DFT results

ZnP in Pbca | DFT (r2SCAN) | hole–LO-phonon Fröhlich coupling αh: 0.336 | hole-polaron binding energy Eb: 9.7 meV | m_pol (holes): 0.44 mₑ | average energy of the polar longitudinal-optic modes: 29 meV
potassium cesium antimonide in Fm-3m, No. 225 | r2SCAN+rVV10 and r2SCAN | hole–LO-phonon Fröhlich coupling αh: 3.78 | hole-polaron binding energy Eb: 50 meV | m_pol (holes): 4.4 mₑ | average energy of the polar longitudinal-optic modes: 13 meV
Ca2VO7As in Cm, No. 8 | DFT (r2SCAN) | hole–LO-phonon Fröhlich coupling αh: 5.52 | average energy of the polar longitudinal-optic modes: 63 meV
calcium telluride (Ca6Te5) in C2/m, No. 12 | r2SCAN+rVV10 and r2SCAN | hole–LO-phonon Fröhlich coupling αh: 2.00 | hole-polaron binding energy Eb: 47 meV | m_pol (holes): 3.6 mₑ | average energy of the polar longitudinal-optic modes: 23 meV
InBS2 in R-3m, No. 166 | DFT (r2SCAN) | hole–LO-phonon Fröhlich coupling αh: 2.68 | hole-polaron binding energy Eb: 46 meV | m_pol (holes): 1.6 mₑ | average energy of the polar longitudinal-optic modes: 17 meV
MoW3Te4Se4 in P3m1, No. 156 | r2SCAN+rVV10 and r2SCAN | hole–LO-phonon Fröhlich coupling αh: 0.059 | hole-polaron binding energy Eb: 1.7 meV | m_pol (holes): 0.83 mₑ
Sr2Sc2B4O11 in P-1, No. 2 | DFT (r2SCAN) | hole–LO-phonon Fröhlich coupling αh: 7.55 | average energy of the polar longitudinal-optic modes: 62 meV
Bi2WO6 in Pca21 | DFT (r2SCAN) | hole–LO-phonon Fröhlich coupling αh: 5.54 | average energy of the polar longitudinal-optic modes: 54 meV
barium strontium sulfide (BaSr5S6) in C2/m, No. 12 | r2SCAN+rVV10 and r2SCAN | hole–LO-phonon Fröhlich coupling αh: 2.52 | hole-polaron binding energy Eb: 91 meV | m_pol (holes): 1.6 mₑ | average energy of the polar longitudinal-optic modes: 35 meV
AlInP2S8 in P222, No. 16 | r2SCAN+rVV10 and r2SCAN | hole–LO-phonon Fröhlich coupling αh: 1.76 | hole-polaron binding energy Eb: 64 meV | m_pol (holes): 2.0 mₑ | average energy of the polar longitudinal-optic modes: 36 meV
C8HCsN4O2 in P-1, No. 2 | r2SCAN+rVV10 and r2SCAN | hole–LO-phonon Fröhlich coupling αh: 7.20 | average energy of the polar longitudinal-optic modes: 24 meV
CH3N4NaO2 in P21/c, No. 14 | r2SCAN+rVV10 and r2SCAN | hole–LO-phonon Fröhlich coupling αh: 9.59 | average energy of the polar longitudinal-optic modes: 54 meV
tellurium(IV) fluoride in P212121, No. 19 | r2SCAN+rVV10 and r2SCAN | hole–LO-phonon Fröhlich coupling αh: 6.99 | average energy of the polar longitudinal-optic modes: 47 meV
SrZr4As6O24 in R-3, No. 148 | DFT (r2SCAN) | hole–LO-phonon Fröhlich coupling αh: 19.0 | average energy of the polar longitudinal-optic modes: 57 meV